Calculated properties

orthorhombic TiZrGe (Cmcm, No. 63) | PET-OMAD-S (machine-learned potential) | conventional cell volume (12 atoms) 214.1 Å³
triclinic Cu₂ZnMn(AsO₄)₂ (P1, No. 1) | r2SCAN+U | volume of the conventional unit cell 192.1 Å³ | number of atoms in the cell 14
monoclinic CaLi₄AsP (P2/m, No. 10) | PET-OMat-S (machine-learned potential) | cell volume (14 atoms) 242.6 Å³
Rb3KTe2 (P-4m2) | PBEsol+D3 | unit cell volume 284.0 Å³ | number of formula units Z 1 | volume per atom 47.34 Å³
tetragonal MgPt₂Au (I4/mmm, No. 139) | r2SCAN | unit cell volume (Z = 2) 127.7 Å³
monoclinic AlIn₅PAs₅ (Pm, No. 6) | PBEsol | volume of the unit cell 320.8 Å³ | number of atoms in the cell 12
cubic MoAl₂ (Fm3̄m, No. 225) | r2SCAN | conventional cell volume 225.7 Å³ | number of atoms in the cell 12
monoclinic LiZnTiVN₄ (Pc, No. 7) | r2SCAN | conventional cell volume 184.6 Å³ | number of atoms in the cell 16 | volume per atom 11.54 Å³